Simulation summary

ordered K₀.₅Rb₀.₅LiS (P4mm, #99) by PET-MAD-S 1.6 (machine-learned potential) => volume of the conventional unit cell 135.9 Å³, number of atoms in the cell 6
Sc₂GeSe (R3̄m, #166) by LDA => volume of the conventional unit cell (hexagonal axes) 233.1 Å³, number of formula units Z 3
MgGeN₂ (R3̄m, #166) by PBEsol => volume of the conventional unit cell (hexagonal axes) 113.5 Å³, number of atoms in the cell 12
B3 AlP by r2SCAN0 => volume of the conventional unit cell 163.0 Å³, number of atoms in the cell 8
HfTe (P6̄m2, #187) by PET-OMat-S (machine-learned potential) => volume of the conventional unit cell (2 atoms) 47.25 Å³
ordered Hf₀.₇₅Ti₀.₂₅P (P3m1, #156) by PBEsol => volume of the conventional unit cell (8 atoms) 136.0 Å³
MgPbMn₂Te₄ (R3m, #160) by r2SCAN (remark: not the ground state) => volume of the conventional unit cell (hexagonal axes) 860.9 Å³, number of formula units Z 3
Hg₃S₂Se (C2/c, #15) by PET-OMat-S (machine-learned potential) => volume of the conventional unit cell 727.0 Å³, number of atoms in the cell 24